{"formula": "Al2 Ir2 Si1", "sg": "P-3m1, No. 164", "xc": "r2SCAN meta-GGA", "magnetic moment [μB/formula unit]": 0.00}
{"formula": "F4 K1 V1", "sg": "Pmmn, No. 59", "xc": "PBE+U", "magnetic moment [μB/formula unit]": 0.00}